At the r²SCAN level, L12 Ni₃Sn [Pm3̄m] shows a cell volume V of 50.31 Å³, a number of atoms in the cell of 4 and a volume per atom of 12.58 Å³.
According to PET-OMAD-S (machine-learned potential), CsGeI₂Br [Pmmm] has a cell volume V (Z = 1) of 186.3 Å³ and a volume per atom of 37.26 Å³.
At the r2SCAN0 level, B₂O₃ [Pbcn] shows a cell volume V (Z = 4) of 147.0 Å³.
According to r²SCAN, InB [R3̄m] has a cell volume V (hexagonal axes) of 195.6 Å³ and a number of formula units Z of 6.
At the r²SCAN level, Co₂Hf₂NbN₅ [P1] shows a cell volume V (20 atoms) of 217.8 Å³ and a volume per atom of 10.89 Å³.
At the LDA level, SnWS4 [P2/m] shows a cell volume V of 117.2 Å³ and a number of atoms in the cell of 6.
At the MACE-MPA-0 (machine-learned potential) level, TiMoSi [F4̄3m] shows a cell volume V of 206.9 Å³, a number of atoms in the cell of 12 and a volume per atom of 17.24 Å³.
At the GGA-PBEsol level, Mg3Ir2RhAl3 [P-62m] shows a cell volume V (Z = 1) of 138.0 Å³ and a volume per atom of 15.34 Å³.
According to r²SCAN, LaTi(BO₃)₂ [R3̄] has a cell volume V (hexagonal axes) of 344.4 Å³ and a number of formula units Z of 3.
At the LDA level, tetragonal PbTiO₃ [P4mm] shows a cell volume V (Z = 1) of 60.00 Å³ and a volume per atom of 12.00 Å³.
According to HSE, AgInTeS [I2₁2₁2₁] has a cell volume V (16 atoms) of 466.9 Å³.
At the r2SCAN+rVV10 level, Fr₅BiH₂ [Cmmm] shows a cell volume V (16 atoms) of 699.7 Å³ and a volume per atom of 43.73 Å³.